[GFN1-xTB (tight binding)] Ga2InP3 (No. 119): lowest optical phonon at the zone centre (negative if imaginary) = 67.18 cm⁻¹
[r2SCAN with spin–orbit coupling] La3MgAlS7 (P63): valence split off energy = 0.13 eV, valence spin splitting = 3 meV, valence spin splitting coefficient α = 0.10 eV Å, conduction spin splitting = 0.00 meV
[PET-MAD-S 1.6 (machine-learned potential)] Pb2SiTeSe3 (P21/m): energy of formation = -0.54 eV per atom
[r2SCAN meta-GGA] Ti3InN2 (P63/mmc): resistivity at 300 K = 83.6 μΩ cm
[r2SCAN+U] Li3In3CrCl8 (C2/m): effective density of valence states at 300 K = 2e+20 per cm³, distance to the next valence band of its spin = 0.76 eV, distance to the valence top of the other spin = 1.07 eV
[r2SCAN meta-GGA] Zr3Ti2Co3 (Cmcm): field gradient Vzz (Ti) = -1.17 ×10²¹ V/m², field gradient's asymmetry (Ti) = 0.33, quadrupole coupling size (Ti) = 6.99 MHz, highest NQR line (Ti) = 1.48 MHz
[r2SCAN+rVV10] C17H12F3NO2 (No. 2): mean electron mass = 7.80 electron masses
[DFT (PBEsol)] Ga2MgO3Se (No. 1): calculated band gap = 2.01 eV